At the PBE level, SrTh$_{2}$Au$_{2}$Si$_{4}$ (No. 187) shows a cell volume (9 atoms) of 202.9 Å³ and a volume per atom of 22.54 Å³.
At the r2SCAN+rVV10 level, C$_{14}$H$_{24}$N$_{2}$NiO$_{15}$P$_{4}$ (No. 15) shows a unit-cell volume (240 atoms) of 2197 Å³ and a volume per atom of 9.156 Å³.
According to r2SCAN+U+rVV10, MnPaCl$_{6}$ (No. 162) has a volume of the conventional unit cell (Z = 1) of 228.1 Å³.
At the mBEEF level, CrIn (No. 227) shows a unit cell volume (16 atoms) of 304.7 Å³.
At the PBEsol level, BaSrCa$_{2}$Sn$_{2}$ (No. 31) shows a unit cell volume of 422.5 Å³, a number of formula units Z of 2 and a volume per atom of 35.21 Å³.
At the PBEsol level, TlGaBi2 (P4/mmm) shows a unit cell volume (Z = 1) of 109.4 Å³.
According to r2SCAN, GaZr$_{2}$SbTe$_{2}$ (No. 115) has a volume of the unit cell of 139.2 Å³, a number of formula units Z of 1 and a volume per atom of 23.20 Å³.
According to r2SCAN, Rh$_{8}$Al$_{5}$Ga$_{3}$ (No. 146) has a cell volume V (hexagonal axes) of 663.8 Å³ and a number of formula units Z of 3.